First-principles data

rhombohedral HgS (No. 160) by HSE06 hybrid DFT → cell volume (hexagonal axes) 469.6 Å³, number of atoms in the cell 18
orthorhombic TlInH2O2 (No. 38) by rev-vdW-DF2 → cell volume (Z = 2) 187.4 Å³, volume per atom 15.61 Å³
trigonal CaAl2Ge2 (No. 164) by r2SCAN meta-GGA → cell volume 107.6 Å³, number of formula units Z 1
trigonal Li2SnO2 (No. 164) by CHGNet 0.3.0 (machine-learned potential) → cell volume (Z = 1) 57.67 Å³